Calculations on an Al_i center in tungstenite (S2W) [#194] with r2SCAN+rVV10 with HSE06 band edges (remark: further charges may be stable) yield a zero-phonon line energy E_ZPL for capture of an electron by the defect with charge +2 of 1.18 eV, a relaxation energy for electron capture in charge state +2 of 0.02 eV, a luminescence peak if a centre of charge +2 captures an electron radiatively of 1.15 eV and a PL band width W(300 K) for electron capture by the +2 state of 0.08 eV. Calculations on a Va_Bi center in BiPS4 [#73] (site 8e at 0 0.25 0.36) with r2SCAN+rVV10 with HSE06 band edges (remark: further charges may be stable) yield a zero-phonon line for hole capture in charge state 0 of 1.47 eV and a Franck–Condon relaxation energy on hole trapping by the 0 charge state of 1.20 eV. Calculations on a N_Se center in BaHgSe2 [#26] (site 2b at 0.5 0.02 0.28) with r2SCAN+rVV10 with HSE06 band edges yield a zero-phonon line energy E_ZPL for capture of an electron by the defect with charge 0 of 0.88 eV, a relaxation energy for electron capture in charge state 0 of 0.46 eV, a mean phonon energy Eph for capture of an electron by the 0 charge state of 17 meV, a lower limit of the Huang-Rhys parameter for electron capture at q = 0 of 26.2, a classical ΔEb for nonradiative electron capture at charge 0 of 0.10 eV and a luminescence peak if a centre of charge 0 captures an electron radiatively of 0.42 eV. With r2SCAN with HSE06 band edges, we obtain for Li on Ca's site in BaCa2Si3O9 [P-1] (site 2i at 0.27 0.22 0.49) (remark: further charges may be stable) a zero-phonon line energy E_ZPL for capture of an electron by the defect with charge 0 of 4.80 eV, a relaxation energy for electron capture in charge state 0 of 1.46 eV, a mean phonon energy Eph for capture of an electron by the 0 charge state of 72 meV, a lower limit of the Huang-Rhys parameter for electron capture at q = 0 of 20.4, a classical ΔEb for nonradiative electron capture at charge 0 of 1.91 eV and a luminescence peak if a centre of charge 0 captures an electron radiatively of 3.34 eV. With r2SCAN+rVV10 with HSE06 band edges, we obtain for As vacancy in RbGe3As3 [Pnma] (site 4c at 0.12 0.25 0.42) (remark: further charges may be stable) a zero-phonon line energy E_ZPL for capture of an electron by the defect with charge +1 of 0.73 eV, a relaxation energy for electron capture in charge state +1 of 0.28 eV, a mean phonon energy Eph for capture of an electron by the +1 charge state of 12 meV, a lower limit of the Huang-Rhys parameter for electron capture at q = +1 of 24.0, a classical ΔEb for nonradiative electron capture at charge +1 of 0.19 eV and a luminescence peak if a centre of charge +1 captures an electron radiatively of 0.46 eV. With DD-RSH-CAM, we obtain for a W_Al center in wurtzite AlN a zero-phonon line energy E_ZPL for capture of an electron by the defect with charge +2 of 3.88 eV, a relaxation energy for electron capture in charge state +2 of 0.82 eV, a mean phonon energy Eph for capture of an electron by the +2 charge state of 99 meV, a lower limit of the Huang-Rhys parameter for electron capture at q = +2 of 8.3, a classical ΔEb for nonradiative electron capture at charge +2 of 2.82 eV and a luminescence peak if a centre of charge +2 captures an electron radiatively of 3.05 eV. With r2SCAN+rVV10 with HSE06 band edges, we obtain for a Ni_Pd center in GePdS2Se [#12] a zero-phonon line energy E_ZPL for capture of an electron by the defect with charge +1 of 1.89 eV, a relaxation energy for electron capture in charge state +1 of 0.18 eV, a mean phonon energy Eph for capture of an electron by the +1 charge state of 19 meV, a lower limit of the Huang-Rhys parameter for electron capture at q = +1 of 9.3, a classical ΔEb for nonradiative electron capture at charge +1 of 4.05 eV and a luminescence peak if a centre of charge +1 captures an electron radiatively of 1.71 eV. With r2SCAN with HSE06 band edges, we obtain for a Va_As center in AgAl3As2Se2 [#115] (remark: further charges may be stable) a zero-phonon line energy E_ZPL for capture of an electron by the defect with charge 0 of 1.17 eV, a relaxation energy for electron capture in charge state 0 of 1.19 eV, a mean phonon energy Eph for capture of an electron by the 0 charge state of 16 meV, a lower limit of the Huang-Rhys parameter for electron capture at q = 0 of 74.0 and a classical ΔEb for nonradiative electron capture at charge 0 of 0.00 eV. With r2SCAN with HSE06 band edges, we obtain for an O_N center in CCaN2 [#166] (remark: further charges may be stable) a zero-phonon line for hole capture in charge state 0 of 2.96 eV and a classical barrier for nonradiative hole capture in charge state 0 of 0.02 eV. With r2SCAN with HSE06 band edges, we obtain for interstitial H in K2Cd(SeO3)2 [R-3m] (remark: further charges may be stable) a zero-phonon line for hole capture in charge state -1 of 3.31 eV, a Franck–Condon relaxation energy on hole trapping by the -1 charge state of 1.16 eV, a mean phonon energy ħω for hole capture at q = -1 of 59 meV, a classical barrier for nonradiative hole capture in charge state -1 of 1.00 eV, an emission maximum assuming radiative hole capture by a center of charge -1 of 2.16 eV and an emission linewidth at room temperature for hole capture by the -1 charge state of 0.68 eV. With r2SCAN with HSE06 band edges, we obtain for N on O's site in normal spinel Mg2TiO4 [Fd-3m] a zero-phonon line energy E_ZPL for capture of an electron by the defect with charge 0 of 3.48 eV, a relaxation energy for electron capture in charge state 0 of 1.00 eV, a mean phonon energy Eph for capture of an electron by the 0 charge state of 73 meV, a lower limit of the Huang-Rhys parameter for electron capture at q = 0 of 13.7 and a luminescence peak if a centre of charge 0 captures an electron radiatively of 2.48 eV. With r2SCAN with HSE06 band edges, we obtain for a F_O center in ilmenite LiNbO3 a zero-phonon line for hole capture in charge state 0 of 4.07 eV, a Franck–Condon relaxation energy on hole trapping by the 0 charge state of 1.26 eV, a mean phonon energy ħω for hole capture at q = 0 of 64 meV, a Huang–Rhys factor (lower bound) for hole capture in the 0 charge state of 19.6 and an emission maximum assuming radiative hole capture by a center of charge 0 of 2.81 eV. Calculations on a Va_O center in garnet-type Ca3In2O12Si3 with r2SCAN with HSE06 band edges (remark: further charges may be stable) yield a zero-phonon line for hole capture in charge state 0 of 2.88 eV, a Franck–Condon relaxation energy on hole trapping by the 0 charge state of 1.47 eV, a mean phonon energy ħω for hole capture at q = 0 of 56 meV, a classical barrier for nonradiative hole capture in charge state 0 of 0.34 eV, an emission maximum assuming radiative hole capture by a center of charge 0 of 1.41 eV and an emission linewidth at room temperature for hole capture by the 0 charge state of 0.76 eV. Calculations on O vacancy in brannerite-type CdV2O6 [C2/m] (site 4i at 0.33 0 0.87) with r2SCAN with HSE06 band edges (remark: further charges may be stable) yield a zero-phonon line for hole capture in charge state +1 of 2.21 eV, a Franck–Condon relaxation energy on hole trapping by the +1 charge state of 0.46 eV, a mean phonon energy ħω for hole capture at q = +1 of 90 meV, a Huang–Rhys factor (lower bound) for hole capture in the +1 charge state of 5.1, a classical barrier for nonradiative hole capture in charge state +1 of 1.66 eV and an emission maximum assuming radiative hole capture by a center of charge +1 of 1.75 eV. Calculations on Sr vacancy in Sr4Hf3SnO12 [P-1] (site 2i at 0.5 0.03 0.25) with r2SCAN with HSE06 band edges (remark: further charges may be stable) yield a zero-phonon line energy E_ZPL for capture of an electron by the defect with charge -1 of 4.74 eV, a relaxation energy for electron capture in charge state -1 of 1.18 eV, a mean phonon energy Eph for capture of an electron by the -1 charge state of 49 meV, a lower limit of the Huang-Rhys parameter for electron capture at q = -1 of 24.2, a classical ΔEb for nonradiative electron capture at charge -1 of 2.69 eV and a luminescence peak if a centre of charge -1 captures an electron radiatively of 3.56 eV. Calculations on a C_N center in N6Zn [#14] (site 4e at 0.41 0.57 0.82) with r2SCAN+rVV10 with HSE06 band edges yield a zero-phonon line energy E_ZPL for capture of an electron by the defect with charge 0 of 3.39 eV, a relaxation energy for electron capture in charge state 0 of 0.73 eV, a mean phonon energy Eph for capture of an electron by the 0 charge state of 63 meV, a lower limit of the Huang-Rhys parameter for electron capture at q = 0 of 11.6, a classical ΔEb for nonradiative electron capture at charge 0 of 2.44 eV and a luminescence peak if a centre of charge 0 captures an electron radiatively of 2.66 eV. Calculations on a Va_O center in AgCsO [#139] with r2SCAN+rVV10 with HSE06 band edges (remark: further charges may be stable) yield a zero-phonon line energy E_ZPL for capture of an electron by the defect with charge +1 of 2.06 eV, a relaxation energy for electron capture in charge state +1 of 0.32 eV, a mean phonon energy Eph for capture of an electron by the +1 charge state of 39 meV, a lower limit of the Huang-Rhys parameter for electron capture at q = +1 of 8.2, a classical ΔEb for nonradiative electron capture at charge +1 of 2.38 eV and a luminescence peak if a centre of charge +1 captures an electron radiatively of 1.74 eV. Calculations on an As_i center in orpiment (As2S3) with r2SCAN+rVV10 with HSE06 band edges (remark: further charges may be stable; From another starting structure this defect rearranged the whole cell, so a lower form exists, its energies are upper limits, and its levels may be wrong) yield a zero-phonon line energy E_ZPL for capture of an electron by the defect with charge +2 of 1.90 eV, a relaxation energy for electron capture in charge state +2 of 0.55 eV, a luminescence peak if a centre of charge +2 captures an electron radiatively of 1.35 eV and a PL band width W(300 K) for electron capture by the +2 state of 0.40 eV. With r2SCAN+rVV10 with HSE06 band edges, we obtain for a Va_As center in AsGeSe [#12] a zero-phonon line energy E_ZPL for capture of an electron by the defect with charge 0 of 0.75 eV, a relaxation energy for electron capture in charge state 0 of 0.48 eV, a mean phonon energy Eph for capture of an electron by the 0 charge state of 14 meV, a lower limit of the Huang-Rhys parameter for electron capture at q = 0 of 35.4 and a classical ΔEb for nonradiative electron capture at charge 0 of 0.04 eV. Calculations on Sr vacancy in Sr3SbBO3 [P63/mmc] (site 2b at 0 0 0.25) with r2SCAN with HSE06 band edges (remark: further charges may be stable) yield a zero-phonon line energy E_ZPL for capture of an electron by the defect with charge -1 of 2.11 eV, a relaxation energy for electron capture in charge state -1 of 0.41 eV, a mean phonon energy Eph for capture of an electron by the -1 charge state of 39 meV, a lower limit of the Huang-Rhys parameter for electron capture at q = -1 of 10.4, a classical ΔEb for nonradiative electron capture at charge -1 of 1.79 eV and a luminescence peak if a centre of charge -1 captures an electron radiatively of 1.70 eV. Calculations on a S_F center in FO5SeSrV [#61] with r2SCAN with HSE06 band edges (remark: further charges may be stable) yield a zero-phonon line for hole capture in charge state -1 of 2.28 eV, a Franck–Condon relaxation energy on hole trapping by the -1 charge state of 0.95 eV, a mean phonon energy ħω for hole capture at q = -1 of 51 meV, a classical barrier for nonradiative hole capture in charge state -1 of 0.46 eV, an emission maximum assuming radiative hole capture by a center of charge -1 of 1.33 eV and an emission linewidth at room temperature for hole capture by the -1 charge state of 0.60 eV. With r2SCAN+rVV10 with HSE06 band edges, we obtain for an O_i center in Bi2O4Sr [#12] a zero-phonon line for hole capture in charge state -1 of 1.90 eV, a Franck–Condon relaxation energy on hole trapping by the -1 charge state of 0.89 eV, a mean phonon energy ħω for hole capture at q = -1 of 49 meV and a Huang–Rhys factor (lower bound) for hole capture in the -1 charge state of 18.1. Calculations on B on Si's site in SiSe2 [P21/c] (site 4e at 0.16 0.15 0.28) with r2SCAN+rVV10 with HSE06 band edges (remark: further charges may be stable) yield a zero-phonon line energy E_ZPL for capture of an electron by the defect with charge 0 of 2.02 eV, a relaxation energy for electron capture in charge state 0 of 0.55 eV, a mean phonon energy Eph for capture of an electron by the 0 charge state of 35 meV, a lower limit of the Huang-Rhys parameter for electron capture at q = 0 of 15.7, a classical ΔEb for nonradiative electron capture at charge 0 of 0.97 eV and a luminescence peak if a centre of charge 0 captures an electron radiatively of 1.46 eV. With r2SCAN with HSE06 band edges, we obtain for a Ti_Nb center in ζ-Nb2O5 a zero-phonon line energy E_ZPL for capture of an electron by the defect with charge 0 of 3.16 eV, a relaxation energy for electron capture in charge state 0 of 1.01 eV, a mean phonon energy Eph for capture of an electron by the 0 charge state of 57 meV, a lower limit of the Huang-Rhys parameter for electron capture at q = 0 of 17.7, a classical ΔEb for nonradiative electron capture at charge 0 of 1.15 eV and a luminescence peak if a centre of charge 0 captures an electron radiatively of 2.15 eV. With r2SCAN with HSE06 band edges, we obtain for a Va_Al center in β-Al2Ca3N4 a zero-phonon line energy E_ZPL for capture of an electron by the defect with charge -2 of 2.26 eV, a relaxation energy for electron capture in charge state -2 of 0.72 eV, a mean phonon energy Eph for capture of an electron by the -2 charge state of 55 meV, a lower limit of the Huang-Rhys parameter for electron capture at q = -2 of 13.2, a classical ΔEb for nonradiative electron capture at charge -2 of 0.83 eV and a luminescence peak if a centre of charge -2 captures an electron radiatively of 1.55 eV. Calculations on Li vacancy in C20H44Li2N4 [P-1] with r2SCAN+rVV10 with HSE06 band edges yield a zero-phonon line energy E_ZPL for capture of an electron by the defect with charge 0 of 2.70 eV, a relaxation energy for electron capture in charge state 0 of 0.25 eV, a mean phonon energy Eph for capture of an electron by the 0 charge state of 118 meV, a classical ΔEb for nonradiative electron capture at charge 0 of 5.98 eV, a luminescence peak if a centre of charge 0 captures an electron radiatively of 2.45 eV and a PL band width W(300 K) for electron capture by the 0 state of 0.41 eV. Calculations on a C_O center in FOY [#14] with r2SCAN with HSE06 band edges (remark: further charges may be stable) yield a zero-phonon line energy E_ZPL for capture of an electron by the defect with charge +1 of 3.60 eV, a relaxation energy for electron capture in charge state +1 of 3.42 eV, a mean phonon energy Eph for capture of an electron by the +1 charge state of 18 meV, a lower limit of the Huang-Rhys parameter for electron capture at q = +1 of 187.6 and a classical ΔEb for nonradiative electron capture at charge +1 of 0.00 eV. With r2SCAN with HSE06 band edges, we obtain for a N_Bi center in AlBiNi2Ti2 [#122] a zero-phonon line for hole capture in charge state -1 of 0.41 eV, a Franck–Condon relaxation energy on hole trapping by the -1 charge state of 0.08 eV, an emission maximum assuming radiative hole capture by a center of charge -1 of 0.34 eV and an emission linewidth at room temperature for hole capture by the -1 charge state of 0.15 eV. With r2SCAN with HSE06 band edges, we obtain for an O_i center in CuNbO3 [#14] (remark: further charges may be stable) a zero-phonon line energy E_ZPL for capture of an electron by the defect with charge 0 of 1.07 eV, a relaxation energy for electron capture in charge state 0 of 0.26 eV, a mean phonon energy Eph for capture of an electron by the 0 charge state of 46 meV and a luminescence peak if a centre of charge 0 captures an electron radiatively of 0.81 eV. Calculations on a N_Se center in AsInSe3 [#12] (site 4i at 0.43 0 0.81) with r2SCAN+rVV10 with HSE06 band edges (remark: further charges may be stable) yield a zero-phonon line energy E_ZPL for capture of an electron by the defect with charge 0 of 0.56 eV, a relaxation energy for electron capture in charge state 0 of 0.29 eV, a mean phonon energy Eph for capture of an electron by the 0 charge state of 37 meV, a lower limit of the Huang-Rhys parameter for electron capture at q = 0 of 7.8 and a classical ΔEb for nonradiative electron capture at charge 0 of 0.07 eV. Calculations on a Va_As center in AsRuTa [#216] with r2SCAN with HSE06 band edges yield a zero-phonon line for hole capture in charge state 0 of 0.74 eV, a Franck–Condon relaxation energy on hole trapping by the 0 charge state of 0.13 eV, a mean phonon energy ħω for hole capture at q = 0 of 18 meV, a Huang–Rhys factor (lower bound) for hole capture in the 0 charge state of 7.1, a classical barrier for nonradiative hole capture in charge state 0 of 0.75 eV and an emission maximum assuming radiative hole capture by a center of charge 0 of 0.62 eV. With r2SCAN with HSE06 band edges, we obtain for F on O's site in Ca3SbBO3 [P63/mmc] (remark: further charges may be stable) a zero-phonon line for hole capture in charge state -1 of 2.28 eV, a Franck–Condon relaxation energy on hole trapping by the -1 charge state of 0.90 eV, a mean phonon energy ħω for hole capture at q = -1 of 68 meV, a Huang–Rhys factor (lower bound) for hole capture in the -1 charge state of 13.2, a classical barrier for nonradiative hole capture in charge state -1 of 0.53 eV and an emission maximum assuming radiative hole capture by a center of charge -1 of 1.38 eV.